Formula & Symmetry & Case & lab value & Functional & Electronic heat capacity coefficient γ [mJ/(mol K²)] \\
\hline
orthorhombic vanadium monosulfide (VS) & Pnma & -1.6% uniaxial strain along [100] & - & PBEsol+DMFT & 7.098 \\
rhombohedral AgTi & R-3m & - & - & PBEsol+DMFT & 8.672 \\
monoclinic niobium disulfide (NbS2) & Cm & - & NbS2 (phase not stated): Sommerfeld coefficient 10.71 mJ/(mol K²) & PBEsol+DMFT & 7.458 \\
hexagonal B2Rh3Sc & P6/mmm & - & - & PBEsol+DMFT & 5.370 \\
Nb2MnRu & Fm-3m & - & - & PBEsol+DMFT & 18.632 \\
hexagonal NiSn & P63/mmc & - & - & PBEsol+DMFT & 3.098 \\
FeRu4In5 & P4/mmm & at 10 GPa & - & PBEsol+DMFT & 57.68 \\
γ′-Co3Ta & - & +2.25% shear strain between [001] and [110] & - & PBEsol+DMFT & 11.616 \\